r2SCAN+rVV10 predicts that BaVP [P4/nmm] has a conventional cell volume (6 atoms) of 160.2 Å³ and a volume per atom of 26.70 Å³.
r2SCAN-L gives Ga$_{2}$LaLuZr [I$\bar{4}$m2, #119] a cell volume of 247.9 Å³, a number of atoms in the cell of 10 and a volume per atom of 24.79 Å³.
PET-OMat-S (machine-learned potential) predicts that CaMg$_{4}$Yb [P$\bar{6}$m2, #187] has a unit cell volume (12 atoms) of 319.8 Å³ and a volume per atom of 26.65 Å³.
r2SCAN+rVV10 predicts that HfNi$_{6}$Zr [P$\bar{6}$m2, #187] has a cell volume V (8 atoms) of 100.6 Å³.